DFT results

| Compound | Symmetry | Functional | Volume of the unit cell [Å³] | Number of formula units Z | Volume per atom [Å³] |
|---|---|---|---|---|---|
| B2 MgY | #221 | SevenNet-l3i5 (machine-learned potential) | 55.02 | 1 | 27.51 |